Simulation summary

Within HSE, Li<sub>2</sub>TcF<sub>7</sub> [C2/c, monoclinic] is found to have a calculated E<sub>g</sub>^dir of 3.82 eV.
Within HSE, Tl<sub>4</sub>ICl<sub>3</sub> [Cmmm, orthorhombic] is found to have a calculated E<sub>g</sub>^dir of 2.58 eV, a calculated band gap including spin-orbit coupling of 2.29 eV and a calculated smallest direct gap including spin–orbit coupling (SOC) of 2.29 eV.
NaAlSn<sub>2</sub>F<sub>8</sub> [P-1, triclinic] was studied in HSE, where its calculated E<sub>g</sub>^dir equals 5.38 eV, its calculated band gap including spin-orbit coupling equals 5.35 eV and its calculated smallest direct gap including spin–orbit coupling (SOC) equals 5.36 eV.
Within HSE, RbLuMgS<sub>3</sub> [Cmcm, orthorhombic] is found to have a calculated E<sub>g</sub>^dir of 4.05 eV and a calculated band gap including spin-orbit coupling of 3.93 eV.
C<sub>6</sub>H<sub>13</sub>Cl<sub>2</sub>NO<sub>2</sub>PtS [P-1, triclinic] was studied in HSE, where its calculated E<sub>g</sub>^dir equals 4.69 eV, its calculated band gap including spin-orbit coupling equals 4.51 eV and its calculated smallest direct gap including spin–orbit coupling (SOC) equals 4.60 eV.
Tl<sub>2</sub>UO<sub>4</sub> [I4/mmm, tetragonal] was studied in r²SCAN, where its calculated E<sub>g</sub>^dir equals 1.81 eV and its calculated band gap including spin-orbit coupling equals 1.28 eV.
Within HSE, NOF [P2<sub>1</sub>2<sub>1</sub>2<sub>1</sub>, orthorhombic] is found to have a calculated E<sub>g</sub>^dir of 5.15 eV and a calculated band gap including spin-orbit coupling of 4.91 eV.
chalcopyrite BeSiAs<sub>2</sub> was studied in HSE06+D3, where its calculated E<sub>g</sub>^dir equals 1.56 eV, its calculated band gap including spin-orbit coupling equals 1.45 eV, its density equals 4.28 g/cm3 and its E<sub>hull</sub> (compound itself excluded from the hull) equals -117 meV/atom.